Task: estimate the r²SCAN result for scheelite CaWO4.
Answer: energy of cohesion 6.43 eV per atom